First-principles data

Task: estimate the r2SCAN meta-GGA result for HfZnZr (space group I4mm, #107).
Answer: unscreened plasma energy of free electrons 4.07 eV, least unscreened plasma energy over polarisations 3.15 eV, lowest plasmon 15.69 eV, sunlight absorbed by an opaque piece 45 %, daylight through a 10 nm film 19 % and width of hyperbolic range 0.00 eV

Q: What does r2SCAN meta-GGA give for Fe$_{2}$Pd (space group Fd-3m, #227)?
A: The unscreened plasma energy of free electrons is 5.89 eV, the lowest plasmon is 8.88 eV, the sunlight absorbed by an opaque piece is 40 %, the daylight through a 10 nm film is 20 % and the mean interband ε2 from 800 to 2500 nm is 21.

Q: What does r2SCAN meta-GGA give for Ag$_{3}$PdSr$_{4}$ (space group Pmm2, #25)?
A: The unscreened plasma energy of free electrons is 3.80 eV, the least unscreened plasma energy over polarisations is 2.94 eV, the lowest plasmon is 5.83 eV, the plasmonic quality −ε1/ε2 at 633 nm is 0.64, the sunlight absorbed by an opaque piece is 40 % and the daylight through a 10 nm film is 44 %.

Task: estimate the r2SCAN meta-GGA result for ErRuGe (space group Pnma).
Answer: unscreened plasma energy of free electrons 3.06 eV, least unscreened plasma energy over polarisations 2.15 eV, lowest plasmon 17.48 eV, sunlight absorbed by an opaque piece 49 %, daylight through a 10 nm film 28 % and width of hyperbolic range 0.00 eV

Task: estimate the r²SCAN+rVV10 result for TaTe$_{4}$Zr (space group P-3m1, #164).
Answer: unscreened plasma energy of free electrons 3.29 eV, least unscreened plasma energy over polarisations 0.97 eV, lowest plasmon 17.74 eV, sunlight absorbed by an opaque piece 56 %, daylight through a 10 nm film 58 % and width of hyperbolic range 0.24 eV

Task: estimate the r2SCAN meta-GGA result for N$_{4}$SiTi$_{3}$ (space group Pm-3m, #221).
Answer: unscreened plasma energy of free electrons 5.97 eV, least unscreened plasma energy over polarisations 5.53 eV, lowest plasmon 13.52 eV, plasmonic quality −ε1/ε2 at 633 nm 1.6, sunlight absorbed by an opaque piece 26 % and daylight through a 10 nm film 51 %

Q: What does r2SCAN meta-GGA give for AsSSc (space group P4/nmm, #129)?
A: The unscreened plasma energy of free electrons is 5.44 eV, the least unscreened plasma energy over polarisations is 0.47 eV, the lowest plasmon is 19.49 eV, the sunlight absorbed by an opaque piece is 46 % and the width of hyperbolic range is 1.02 eV.

Q: What does r2SCAN meta-GGA give for In$_{2}$Mg$_{5}$Sn$_{2}$ (space group C2/m, #12)?
A: The unscreened plasma energy of free electrons is 5.61 eV, the least unscreened plasma energy over polarisations is 4.77 eV, the lowest plasmon is 12.02 eV, the plasmonic quality −ε1/ε2 at 633 nm is 0.57, the sunlight absorbed by an opaque piece is 26 % and the daylight through a 10 nm film is 14 %.

Q: What does r2SCAN meta-GGA give for GaRh$_{3}$ (space group Imm2, #44)?
A: The unscreened plasma energy of free electrons is 4.75 eV, the least unscreened plasma energy over polarisations is 3.83 eV, the lowest plasmon is 21.02 eV, the plasmonic quality −ε1/ε2 at 633 nm is 0.31, the sunlight absorbed by an opaque piece is 30 % and the daylight through a 10 nm film is 14 %.

Task: estimate the r2SCAN meta-GGA result for GeRh$_{6}$Zn$_{5}$ (space group Cmmm, #65).
Answer: unscreened plasma energy of free electrons 5.97 eV, least unscreened plasma energy over polarisations 5.70 eV, lowest plasmon 19.18 eV, sunlight absorbed by an opaque piece 40 %, daylight through a 10 nm film 27 % and width of hyperbolic range 0.00 eV

Q: What does r2SCAN meta-GGA give for Ir$_{2}$MnZn (space group Fm-3m, #225)?
A: The unscreened plasma energy of free electrons is 4.20 eV, the lowest plasmon is 20.87 eV, the sunlight absorbed by an opaque piece is 41 %, the daylight through a 10 nm film is 17 % and the mean interband ε2 from 800 to 2500 nm is 33.

Q: What does r2SCAN meta-GGA give for SbTi$_{8}$ (space group I4/mmm, #139)?
A: The unscreened plasma energy of free electrons is 2.57 eV, the least unscreened plasma energy over polarisations is 2.50 eV, the lowest plasmon is 17.19 eV, the plasmonic quality −ε1/ε2 at 633 nm is 0.15, the sunlight absorbed by an opaque piece is 41 % and the daylight through a 10 nm film is 26 %.

Task: estimate the r2SCAN meta-GGA result for Zr5SbP2 (space group I4/mcm).
Answer: unscreened plasma energy of free electrons 2.30 eV, least unscreened plasma energy over polarisations 2.11 eV, lowest plasmon 18.12 eV, plasmonic quality −ε1/ε2 at 633 nm 0.08, sunlight absorbed by an opaque piece 45 % and daylight through a 10 nm film 29 %

Task: estimate the r2SCAN meta-GGA result for Pt$_{6}$Zn$_{5}$Zr (space group Cmmm, #65).
Answer: unscreened plasma energy of free electrons 4.98 eV, least unscreened plasma energy over polarisations 3.21 eV, sunlight absorbed by an opaque piece 41 %, daylight through a 10 nm film 21 %, width of hyperbolic range 0.00 eV and mean interband ε2 from 800 to 2500 nm 31

Task: estimate the r2SCAN meta-GGA result for shandite-type Pd$_{3}$S$_{2}$Tl$_{2}$.
Answer: unscreened plasma energy of free electrons 2.89 eV, least unscreened plasma energy over polarisations 2.74 eV, plasmonic quality −ε1/ε2 at 633 nm 0.14, sunlight absorbed by an opaque piece 50 %, daylight through a 10 nm film 47 % and mean interband ε2 from 800 to 2500 nm 25

Q: What does r2SCAN meta-GGA give for BCaNi$_{4}$ (space group P6/mmm, #191)?
A: The unscreened plasma energy of free electrons is 3.19 eV, the least unscreened plasma energy over polarisations is 3.12 eV, the lowest plasmon is 13.28 eV, the plasmonic quality −ε1/ε2 at 633 nm is 0.28, the sunlight absorbed by an opaque piece is 40 % and the daylight through a 10 nm film is 26 %.